Calculated properties

B2O5Sr2 [P21/c], hole carriers; HSE06 with spin–orbit coupling; thermopower S with 1e+18 carriers/cm³ at 600 K: 752 uV/K; thermopower S with 1e+19 carriers/cm³ at 600 K: 554 uV/K; thermopower S with 1e+20 carriers/cm³ at 600 K: 355 uV/K; thermopower S with 1e+21 carriers/cm³ at 600 K: 151 uV/K
Ca3O8Ta2 [C2/c], hole carriers; r2SCAN with spin–orbit coupling; thermopower S with 1e+18 carriers/cm³ at 600 K: 760 uV/K; thermopower S with 1e+19 carriers/cm³ at 600 K: 561 uV/K; thermopower S with 1e+20 carriers/cm³ at 600 K: 362 uV/K; thermopower S with 1e+21 carriers/cm³ at 600 K: 154 uV/K